## HfGe (Cmcm)
r2SCAN+rVV10 results
total magnetic moment: 0.00 μB/formula unit

## Mn2Pd5Ge (P4/mmm)
PBE results
total magnetic moment: 0.23 μB/formula unit

## PtBe (P4/mmm)
PBEsol results
total magnetic moment: 0.00 μB/formula unit

## Hf2NbWC4 (Pmmn)
r2SCAN results
total magnetic moment: 0.00 μB/formula unit

## Al2TeSe4 (I4/m)
HSE06+D3 results
total magnetic moment: 0.00 μB/formula unit

## Ag2Al2Se3S (C2)
HSE06 results
total magnetic moment: 0.00 μB/formula unit

## MgTeO4 (P2/c)
HSE06 results
total magnetic moment: 0.00 μB/formula unit

## Ta5W4Fe (P4/mmm)
r2SCAN results
total magnetic moment: 0.00 μB/formula unit

## rubidium tetrabromopalladate (Rb2PdBr4) (I4/mmm)
r2SCAN+rVV10 results
total magnetic moment: 0.00 μB/formula unit

## BC35N2 (Cm)
r2SCAN+rVV10 results
total magnetic moment: 0.00 μB/formula unit

## MnCoNi2 (Pmmm)
revPBE results
total magnetic moment: 0.00 μB/formula unit

## Cr4Ti5SiO18 (P-1)
r2SCAN+U results
total magnetic moment: 0.00 μB/formula unit

## spinel cadmium ferrite (Fd-3m)
r2SCANh results
remark: in its own antiferromagnetic order
total magnetic moment: 0.00 μB/formula unit

## ScBe2Ge2 (P-3m1)
r2SCAN results
total magnetic moment: 0.00 μB/formula unit

## LiFeGe2O6 (C2/c)
PBE+U results
total magnetic moment: 0.00 μB/formula unit

## FrCuTe3Se (P2_12_12_1)
r2SCAN+rVV10 results
total magnetic moment: 0.00 μB/formula unit

## Sc3AuN (Imma)
r2SCAN results
total magnetic moment: 0.00 μB/formula unit

## Ce3FeN (Pm-3m)
PBEsol results
remark: not the ground state
total magnetic moment: 1.52 μB/formula unit

## iron disilicide (FeSi2) (P6/mmm)
LDA results
remark: another spin order may be lower
total magnetic moment: 2.42 μB/formula unit

## VW3Se5Te3 (P3m1)
r2SCAN+rVV10 results
remark: another spin order may be lower
total magnetic moment: 1.34 μB/formula unit

## Mn2RhGe (P4/mmm)
r2SCAN results
total magnetic moment: 0.00 μB/formula unit

## Ca(OH)2 (Pnma)
r2SCAN+rVV10 results
total magnetic moment: 0.00 μB/formula unit

## PtIrCo (P3m1)
PBEsol results
remark: not the ground state
total magnetic moment: 1.84 μB/formula unit

## Nb3AlC2 (P6_3/mmc)
r2SCAN results
total magnetic moment: 0.00 μB/formula unit